DFT results

Task: estimate the r²SCAN result for PtZn2 (Cmcm).
Answer: colour CIELAB (L*) 82, colour CIELAB (a*) 2, colour CIELAB (b*) 13 and colour CIELAB (C*) 13

Task: estimate the r²SCAN+rVV10 result for Au2 Se1 Te1 (Cm).
Answer: colour CIELAB (L*) 76, colour CIELAB (a*) 0.00, colour CIELAB (b*) 2 and colour CIELAB (C*) 2

Task: estimate the r²SCAN+rVV10 result for Sc1 Te4 Y3 (Cmmm).
Answer: colour CIELAB (L*) 55, colour CIELAB (a*) 26, colour CIELAB (b*) 23 and colour CIELAB (C*) 35

Task: estimate the r²SCAN+rVV10 result for As2 Sb1 Sr2 (P4/mbm).
Answer: colour CIELAB (L*) 75, colour CIELAB (a*) -4, colour CIELAB (b*) 1 and colour CIELAB (C*) 4

Task: estimate the r²SCAN result for Ba2 In4 Pd3 Rh1 (P-4m2).
Answer: colour CIELAB (L*) 82, colour CIELAB (a*) -1, colour CIELAB (b*) 10 and colour CIELAB (C*) 10

Q: What does r²SCAN+rVV10 give for Bi2 Ga1 La7 N2 (I4/mmm)?
A: The colour CIELAB (L*) is 67, the colour CIELAB (a*) is 2, the colour CIELAB (b*) is -3 and the colour CIELAB (C*) is 4.

Q: What does r²SCAN+rVV10 give for Ni1 Pd1 Se4 (P2/m)?
A: The colour CIELAB (L*) is 85, the colour CIELAB (a*) is -2, the colour CIELAB (b*) is 2 and the colour CIELAB (C*) is 2.

Task: estimate the r²SCAN result for Ba1 La1 Mg2 (P4/mmm).
Answer: colour CIELAB (L*) 80, colour CIELAB (a*) -5, colour CIELAB (b*) 8 and colour CIELAB (C*) 9

Q: What does r²SCAN give for Cu1 Pd4 Si3 Sr2 (P-4m2)?
A: The colour CIELAB (L*) is 80, the colour CIELAB (a*) is 2, the colour CIELAB (b*) is 13 and the colour CIELAB (C*) is 13.

Q: What does r²SCAN give for Sr2Ag6ZnIn (C2/m)?
A: The colour CIELAB (L*) is 89, the colour CIELAB (a*) is -2, the colour CIELAB (b*) is 2 and the colour CIELAB (C*) is 3.

Task: estimate the r²SCAN result for B1 C1 Zr2 (Cmcm).
Answer: colour CIELAB (L*) 72, colour CIELAB (a*) 2, colour CIELAB (b*) 1 and colour CIELAB (C*) 2

Task: estimate the r²SCAN result for Al1 Mn2 Ni9 (P4/mmm).
Answer: colour CIELAB (L*) 83, colour CIELAB (a*) -1, colour CIELAB (b*) 2 and colour CIELAB (C*) 3

Q: What does r²SCAN+rVV10 give for Y6Si2BiTe3 (C2/m)?
A: The colour CIELAB (L*) is 66, the colour CIELAB (a*) is 1, the colour CIELAB (b*) is 1 and the colour CIELAB (C*) is 2.

Task: estimate the r²SCAN result for Au2 Ba1 Ca1 In1 (I-4m2).
Answer: colour CIELAB (L*) 79, colour CIELAB (a*) 6, colour CIELAB (b*) 4 and colour CIELAB (C*) 7

Q: What does r²SCAN give for Ni2 Pd2 Zn3 (R-3m)?
A: The colour CIELAB (L*) is 80, the colour CIELAB (a*) is 2, the colour CIELAB (b*) is 6 and the colour CIELAB (C*) is 6.

Q: What does r²SCAN give for Ca3 Mg1 Zn1 (Cmcm)?
A: The colour CIELAB (L*) is 81, the colour CIELAB (a*) is 14, the colour CIELAB (b*) is 13 and the colour CIELAB (C*) is 19.

Q: What does r²SCAN give for Ge1 Sc1 Te1 (P4/nmm)?
A: The colour CIELAB (L*) is 70, the colour CIELAB (a*) is 0.00, the colour CIELAB (b*) is -4 and the colour CIELAB (C*) is 4.

Task: estimate the r²SCAN result for Ag1 Cu1 Zr6 (I4/mmm).
Answer: colour CIELAB (L*) 83, colour CIELAB (a*) 1, colour CIELAB (b*) 6 and colour CIELAB (C*) 7

Q: What does r²SCAN give for Ga3 Pt2 Ti3 (P-62m)?
A: The colour CIELAB (L*) is 79, the colour CIELAB (a*) is 0.00, the colour CIELAB (b*) is 6 and the colour CIELAB (C*) is 6.

Task: estimate the r²SCAN+rVV10 result for Cl2 Ge3 La3 (C2/m).
Answer: colour CIELAB (L*) 67, colour CIELAB (a*) 0.00, colour CIELAB (b*) -2 and colour CIELAB (C*) 2

Q: What does r²SCAN give for In5 Mg4 Sn1 (P4/mmm)?
A: The colour CIELAB (L*) is 95, the colour CIELAB (a*) is 1, the colour CIELAB (b*) is 2 and the colour CIELAB (C*) is 2.

Q: What does r²SCAN give for Ca3Pd7In2 (R-3m)?
A: The colour CIELAB (L*) is 81, the colour CIELAB (a*) is -1, the colour CIELAB (b*) is 4 and the colour CIELAB (C*) is 4.

Task: estimate the r²SCAN result for Hf2 Mg1 Pd3 (P4/mmm).
Answer: colour CIELAB (L*) 76, colour CIELAB (a*) 7, colour CIELAB (b*) 23 and colour CIELAB (C*) 24

Task: estimate the r²SCAN result for Cu3 Ge1 Sr2 (Fmmm).
Answer: colour CIELAB (L*) 83, colour CIELAB (a*) -1, colour CIELAB (b*) 8 and colour CIELAB (C*) 8